Calculated properties

TiNiP2 (space group P4/nmm) by r²SCAN => states at the Fermi level 0.25 per eV per atom
boron nitride (space group F-43m), nitrogen vacancy defect by r2SCAN with HSE06 band edges (remark: further charges may be stable) => transition level above valence band (+3/+2) 0.50 eV, transition level below conduction band (+3/+2) 5.29 eV, transition level above valence band (+2/+1) 0.77 eV, transition level below conduction band (+2/+1) 5.02 eV, transition level above valence band (+1/-3) 4.56 eV, transition level below conduction band (+1/-3) 1.23 eV
Ba3Sn2As4 (space group P2_1/c) by r2SCAN+rVV10 => mean electron effective mass 0.67 electron masses
La2Cu2O2TeS (space group P4mm), fluorine incorporated on the tellurium sublattice, in the growth that favours it most by r2SCAN with HSE06 band edges => formation energy with Fermi level at valence band top (charge +1) 1.24 eV, formation energy with Fermi level at valence band top (charge 0) 2.08 eV, formation energy with Fermi level at valence band top (charge -1) 2.72 eV
Sc2N (space group R-3m) by r²SCAN => density 3.60 g/cm³, energy above competing phases 49 meV/atom, cohesive energy 5.70 eV/atom, states at Fermi level 0.74 per eV per atom
β-trilithium phosphate by r²SCAN => depth of the self-trapped hole's level 2.61 eV, hole self-trapping energy 0.951 eV
Gd3CuGeS7 (space group P63) by r2SCAN shifted to the HSE06 gap => refractive index at 589 nm (across c) 2.79, refractive index at 589 nm (along c) 2.71
SnGeOF2 (space group C2/m) by r2SCAN+rVV10 shifted to the HSE06 gap => onset of direct absorption at 1 per μm 3.87 eV, computed onset above band gap 0.15 eV, onset of direct absorption at 10 per μm 4.38 eV, direct absorption at 589 nm 0.00 per μm, efficiency of an ideal solar cell 0.5 μm thick by direct absorption 0.1 %
Na2CdGe2Se6 (space group Cc) by HSE => computed band gap 2.45 eV
Ca2PbBr6 (space group C2/m) by rVV10 => lowest optical phonon at the zone centre (negative if imaginary) 15.30 cm⁻¹
WNi4Pd3 (space group I4/mmm) by r²SCAN => mean interband ε2 from 800 to 2500 nm 75
Fe6IrGe (space group P4/mmm) by r²SCAN => bulk modulus 165 GPa